DFT results

X1-La2O5Si, La(3d) photoemission peak, reference: fcc lanthanum, in space group 225 / r2SCAN meta-GGA / initial state part of the shift -3.55 eV
D023 MnPd3 in I4/mmm, (001) surface plane / r2SCAN meta-GGA / surface energy 1.72 J/m²
AsCFeLi2O7 in P21/m / r²SCAN+U / mean Bader charge (Li) 0.93 e / mean Bader charge (Fe) 1.96 e / mean Bader charge (C) 2.36 e / mean Bader charge (As) 2.87 e / mean Bader charge (O) -1.29 e
rocksalt FNa in Fm-3m / r2SCAN meta-GGA / bulk modulus 55 GPa; vs measured: bulk modulus 46.48 GPa (298 K, isothermal)
Fm-3m Co(100) on F-43m ZnSe(100) / r²SCAN+rVV10 / shortest distance across 2.35 Å / interface dipole -1.87 eV
RbTaTe3 in P63/mmc / r²SCAN+rVV10 / field gradient Vzz (Rb) 0.97 ×10²¹ V/m² / field gradient's asymmetry (Rb) 0.00 / quadrupole coupling size (Rb) 3.12 MHz / highest NQR line (Rb) 1.56 MHz / field gradient Vzz (Ta) -14.7 ×10²¹ V/m² / field gradient's asymmetry (Ta) 0.00
Ca2Ga2Sr in C2/m / r2SCAN meta-GGA / magnetisation 0.018 T / spin polarisation at Fermi level 33 %
Pt3RhSi4Zr2 in P-4m2, neutral Rh vacancy (V_Rh), 40-atom supercell / r²SCAN+SOC / density of states within about 0.4 eV of the Fermi level 0.272 states/eV per atom
Ni3Pt3Zn2 in Pmmm / SevenNet-0 (machine-learned potential) (remark: without LO-TO splitting) / highest zone-center phonon 221 cm⁻¹
half-Heusler ZrNiSn in F-43m / the RPA on a second structure type (on r²SCAN's orbitals) / relative energy of the PbFCl-type form by the RPA 211 meV per atom / absolute RPA energy difference from the PbFCl-type form 211 meV per atom
ordered In1.75Ga0.25O3 in C2/c / GW (G0W0@r²SCAN) / computed least direct gap 2.99 eV / quasiparticle weight at valence top 0.76 / quasiparticle weight at conduction bottom 0.84 / computed band gap with spin-orbit coupling 2.95 eV / computed least direct gap with spin-orbit coupling 2.99 eV
C2SSbV4 in P-6m2 / r2SCAN meta-GGA / Neel temperature 160 K / mean field temperature 262 K / Curie Weiss temperature 73 K / magnon bandwidth 352 meV / slowest magnon speed 28 km/s
ZB InP / a fit to the RPA's screening (on r²SCAN's bands) / inverse range of the screening 1.19 Å⁻¹
Br2LaO2Pu in P4mm / r²SCAN+rVV10 shifted to the HSE06 gap / refractive index at long wavelengths 2.04 / electronic permittivity 4.17 / refractive index at 589 nm 2.09 / birefringence at long wavelengths 0.071 / birefringence at 589 nm 0.094 / onset of direct absorption at 1 per μm 2.71 eV
ordered Al0.125In0.625Ga0.25Te0.5Se0.5 in Pm / PET-MAD-S 1.6+D3(BJ) (machine-learned potential) / volume 30.3 Å³ per atom
Sc4FeRh3 in Im-3m, double counting: fixed, bands: r2scan, kelvin: 600 / r²SCAN+DMFT at 600 K with a fixed double counting / magnetic ions' share of the states at the poorer edge of the gap by DMFT, taken as 0 if there is no gap or a wide band sets it 0.00 %
ordered Hf2In0.5Al0.5 in C2/m / r2SCAN meta-GGA / mean Bader charge (Hf) 0.46 e / mean Bader charge (In) -1.01 e / mean Bader charge (Al) -0.81 e
NiSi/GaAs(110) Schottky contact / r2SCAN meta-GGA / interface energy 1.26 J/m²
CsNaTe in P4/nmm, interstitial Te / r²SCAN+rVV10 with HSE06 band edges (remark: further charges may be stable) / zero phonon line (hole capture at charge -2) 2.21 eV / relaxation energy (hole capture at charge -2) 0.66 eV / mean phonon energy (hole capture at charge -2) 11 meV / lower bound on the Huang Rhys factor (hole capture at charge -2) 60.9 / classical barrier to nonradiative capture (hole capture at charge -2) 0.90 eV / emission peak if radiative (hole capture at charge -2) 1.55 eV
AsO5ScSr in C2/c, mobile electrons / r²SCAN+SOC / Seebeck coefficient at 300 K (doping 1e+18 per cm³) -408 μV/K / Seebeck coefficient at 300 K (doping 1e+19 per cm³) -217 μV/K / Seebeck coefficient at 300 K (doping 1e+20 per cm³) -71 μV/K
Mo2W in P-1 / r2SCAN meta-GGA / mean interband ε2 from 800 to 2500 nm 20
EuO4V in I41/a, (001) surface plane, 5.7 Å thick / r2SCAN meta-GGA / surface ionization energy 7.20 eV
FP5Sr8 in I-4 / r²SCAN+SOC / undoped Seebeck coefficient (900 K) -357 μV/K
Ba2CuO6Os in I4/mmm / r²SCAN+U / reflectance (450 nm) 28 % / reflectance (550 nm) 23 % / reflectance (633 nm) 21 % / reflectance (650 nm) 21 %